We ran DFT-r2SCAN on Tl_In in antiperovskite Sm₃InN (on 1 of 8 sublattice sites) and found that its substitutional energy is -0.17 eV.
When Pr on Cd's site in Cu2CdGeTe2Se2 [Fmm2] is calculated with r2SCAN+rVV10 with HSE06 band edges (remark: 4f levels left out), the (1+/0) donor level above the valence band is 0.59 eV and the (1+/0) donor level below the conduction band is 0.02 eV.
We ran DFT-HSE06 on tetragonal Mg₃Ti₄Al [P4/mmm, #123] and found that its calculated band-gap energy is 0.00 eV.
When monoclinic Sr₂RhF₇ [P2₁/c, #14] is calculated with DFT-r2SCAN, the energy above the convex hull is 0.0 meV atom⁻¹, the energy of cohesion is 4.81 eV per atom and the mass density is 4.92 g/cm3.
When tetragonal SrAu₃Zn [I4mm, #107] is calculated with DFT-r2SCAN, the unscreened Drude plasma energy is 5.41 eV, the minimum unscreened plasma energy over polarizations is 4.16 eV, the first (lowest) plasmon energy is 7.77 eV, the −Re(ε)/Im(ε) at a wavelength of 633 nm is 0.69, the percentage of solar radiation absorbed by an opaque slab is 32 % and the daylight transmission at 10 nm thickness is 29 %.
We ran DFT-r2SCAN on monoclinic LiUO₂(BO₃) [P2₁/c, #14] and found that its B/G is 1.97, its vl is 4.56 km/s, its vt is 2.51 km/s, its mean sound velocity vm is 2.79 km/s, its Debye temperature is 357 K and its lower limit of lattice thermal conductivity is 0.98 W/(m K).
When monoclinic Na₁₀LiAl₁₁O₂₂ [Cm, #8] is calculated with derived from HSE06, and from the study of self-trapping (r2SCAN, with the carrier's self-interaction removed), with any spin-orbit correction, the calculated bandgap with any SOC correction, minus the depth of the hole polaron level is 2.54 eV.
When orthorhombic TaNb₃V₄Al₄ [Pmm2, #25] (+1% biaxial strain in (001), no Poisson relaxation) is calculated with DFT-r2SCAN (remark: without LO-TO splitting), the top zone-centre optical mode is 504 cm-1.
We ran r2SCAN+rVV10 on Sb₂Te₂Se(0001) (R-3m)/CdF₂(111) (Fm-3m) and found that its interface separation energy is 0.338 J m-2, its minimum interfacial distance is 3.00 Å and its interface dipole is -0.683 eV.
When Mn3O2F4 [P21/c] is calculated with r2SCAN+U, the calculated energy gap Eg in the insulating spin channel is 4.91 eV.
When a-Ta₁₇.₉Hf₈Zn₂.₈Nb₂.₂O₆₉.₁ is calculated with r2SCAN+rVV10 (remark: a learned potential made the glass), the ρ is 7.694 g/cm3, the elastic modulus (E) is 100.715 GPa, the cation coordination number (mean) is 5.730, the mean bond length is 2.009 Å and the energy of formation ΔEf is -3.095 eV per atom.
We ran r2SCAN+SOC on Ti4MoWAl6 [C2/m] and found that its density of electronic states g(E) within roughly 0.4 eV on either side of the Fermi level is 0.586 states/eV per atom.